Calculated properties

tetradymite-type Sb2Te2Se was studied in rev-vdW-DF2, where its ρ_calc equals 6.21 g cm⁻³, its decomposition energy ΔEd (compound minus competing phases) equals -16 meV per atom and its density of states at the Fermi level equals 0.00 per eV per atom.
RuZrTe [F-43m, No. 216] was studied in DFT (r2SCAN), where its ρ_calc equals 8.47 g cm⁻³.
Within r2SCAN+rVV10, GaAg2RbCs2S4 [P2_1/c, No. 14] is found to have a ρ_calc of 4.05 g cm⁻³, a decomposition energy ΔEd (compound minus competing phases) of 38 meV per atom and an E_coh of 3.37 eV atom⁻¹.
Within DFT (r2SCAN), AlTb7 [Fm-3m, No. 225] is found to have a ρ_calc of 7.93 g cm⁻³ and a density of states at the Fermi level of 0.856 per eV per atom.
SnCsCl3 [Pna2_1, No. 33] was studied in r2SCAN+rVV10, where its ρ_calc equals 3.54 g cm⁻³ and its E_coh equals 3.35 eV atom⁻¹. Measurements on SnCsCl3 (monoclinic, P21/c) find a density of 3.46 g/cm³ (single crystal, X-ray density).
Within r2SCAN+rVV10, non-crystalline (Al2O3)0.56(Ta2O5)0.275(ZrO2)0.165 (remark: a learned potential made the glass) is found to have a volumetric mass density of 5.311 g cm⁻³, an E-modulus of 130.180 GPa, a mean number of nearest neighbours around a cation of 5.171, an average distance between bonded atoms of 1.904 Å and an E_form of -3.180 eV atom⁻¹.
Within DFT (r2SCAN), CuGdLiTe4 [Pmm2, No. 25] is found to have a ρ_calc of 6.20 g cm⁻³, a decomposition energy ΔEd (compound minus competing phases) of 139 meV per atom, an E_coh of 3.41 eV atom⁻¹ and a density of states at the Fermi level of 0.28 per eV per atom.
amorphous Si50As20Te30 was studied in r2SCAN+rVV10 (remark: a learned potential made the glass), where its volumetric mass density equals 3.992 g cm⁻³, its E-modulus equals 39.5 GPa, its average coordination number equals 3.21, its average distance between bonded atoms equals 2.448 Å and its E_form equals 0.0818 eV atom⁻¹.
Within hybrid DFT (HSE06), CsBrCl2 [R-3m, No. 166] is found to have a ρ_calc of 3.342 g cm⁻³, a mean NN distance of 2.687 Å, a unit-cell parameter a of 6.389 Å, a unit-cell edge length c of 11.96 Å and a Cs–neighbour distance averaged over the 8 closest atoms of 3.681 Å.
olivine-type Ca2GeO4 was studied in DFT (r2SCAN), where its ρ_calc equals 3.56 g cm⁻³, its decomposition energy ΔEd (compound minus competing phases) equals -34 meV per atom and its E_coh equals 5.55 eV atom⁻¹. As measured, it has a density of 3.53 g/cm³ (γ, olivine type).
Ti2FeCoSi [P1] was studied in DFT (r2SCAN), where its ρ_calc equals 6.08 g cm⁻³, its decomposition energy ΔEd (compound minus competing phases) equals 77 meV per atom, its E_coh equals 5.19 eV atom⁻¹ and its density of states at the Fermi level equals 0.69 per eV per atom.
SbNOF6 [P1, No. 1] was studied in r2SCAN+rVV10, where its ρ_calc equals 3.74 g cm⁻³, its decomposition energy ΔEd (compound minus competing phases) equals -60 meV per atom and its E_coh equals 3.67 eV atom⁻¹.